Calculated properties

Within DFT-HSE06, beta-diindium trisulfide is found to have a magnetic moment of 0.00 μB/atom.
Within DFT-r2SCAN, BaRh$_2$GaAs [I4mm] is found to have a heat of formation of -0.88 eV/atom.